Calculated properties

Q: What does r²SCAN+rVV10 give for monoclinic Tl₂CuHgI₆ in No. 12?
A: The hole effective mass at 3° from the a* axis is 12 m_0 and the effective mass of holes in the plane normal to that direction is 1.3 m_0.

Task: estimate the r²SCAN+rVV10 result for tetragonal AgZn₂InTe₄ in No. 82.
Answer: ρ 5.86 g/cm³, energy relative to the most stable decomposition products 7 meV/atom and energy of cohesion 2.82 eV atom⁻¹

Q: What does r2SCAN give for the (213̄0) facet of hexagonal Zr₅Sn₃Si in No. 193?
A: The surface formation energy is 1.62 J/m².

Task: estimate the r²SCAN+U+rVV10 result for Rb2WBr6 in C2/m.
Answer: E_above_hull 0.0 meV/atom and ρ 4.83 g/cm³